formula & symmetry & method & remark & cell volume V [Å³] & number of formula units Z \\
\hline
Sr2LaFeO6 & Fm-3m & HSEsol & not the ground state & 547.1 & 4 \\